Compound	Space group	System	Method	Result
Si<sub>1−x</sub>Ge<sub>x</sub> (x = 0.625)/Si<sub>0.46875</sub>Ge<sub>0.40625</sub>Sn<sub>0.125</sub> on Ge(001)	-	-	HSE06+SOC	conduction-band edge of the second layer above that of the first layer 0.086 eV; valence-band edge of the first layer above that of the second layer -0.015 eV; calculated bandgap of the first layer 0.719 eV; calculated bandgap of the second layer 0.790 eV
FeCo<sub>2</sub>AlC	P4/mmm, No. 123	(100) plane strained biaxially by +2%	MACE-MPA-0 (machine-learned potential)	wavenumber of the lowest-lying optical phonon at the Brillouin zone centre (negative if imaginary) 109.1 cm^-1
Na<sub>2</sub>CuV<sub>2</sub>O<sub>4</sub>F<sub>6</sub>·2H<sub>2</sub>O	P2<sub>1</sub>/c, No. 14	-	r2SCAN	elastic constant C<sub>44</sub> 29.2 GPa; elastic constant C<sub>55</sub> 19.1 GPa; elastic constant C<sub>66</sub> 35.7 GPa; elastic constant C<sub>15</sub> 8.2 GPa; elastic constant C<sub>25</sub> 0.1 GPa; elastic constant C<sub>35</sub> 2.5 GPa
In<sub>2</sub>F<sub>3</sub>	C2/m, No. 12	-	r2SCAN	bulk elastic modulus 37 GPa
Ba<sub>2</sub>HfMoO<sub>6</sub>	I4/mmm, No. 139	-	r2SCAN+U	shear modulus 93.6 GPa; Young's modulus 238 GPa; Poisson ratio 0.27; D<sub>calc</sub> 7.59 g cm⁻³; bulk modulus under hydrostatic loading 172 GPa; elastic anisotropy (universal index) 0.46
FeCoB<sub>2</sub>	Pmn2<sub>1</sub>, No. 31	double counting: fixed, bands: r2scan, kelvin: 600	r2SCAN+DMFT at 600 K with a fixed double counting	share of the density of states projected onto magnetic ions at the poorer gap edge in dynamical mean-field theory (0 if there is no gap or a wide band sets it) 0.00 %
δ-NbN (100)/trigonal Ni<sub>2</sub>In<sub>3</sub> (01-11) stack	-	-	r2SCAN+rVV10	work per unit area to separate the interface into two free surfaces 1.61 J m-2; shortest distance across the interface 1.96 Å; work function difference (film minus the substrate) -1.09 eV
Cu<sub>2</sub>MgGeTe<sub>4</sub>	I-42m, No. 121	-	the RPA on the volume (on r2SCAN's orbitals)	volume in the random-phase approximation 28.38 Å³/atom
CaVMnP<sub>2</sub>	I-4m2, No. 119	-	r2SCAN	net magnetization 0.26 T; spin polarization at the Fermi level -76 %
NiPdO<sub>3</sub>	C2/c, No. 15	-	r2SCAN+U	magnetic moment per atom 0.00 Bohr magnetons per atom
Rb<sub>2</sub>S<sub>3</sub>	Cmc2<sub>1</sub>, No. 36	-	r2SCAN+rVV10 and r2SCAN	largest squared electromechanical coupling factor for thickness-shear vibration 1.2 %; maximum e<sub>31</sub>,f of a clamped film 0.20 C/m2; highest figure of merit for piezoelectric energy harvesting 0.76 GPa
CdHgZn2S4	R3m	-	SevenNet-0 (machine-learned potential)	wavenumber of the lowest-lying optical phonon at the Brillouin zone centre (negative if imaginary) 28.66 cm^-1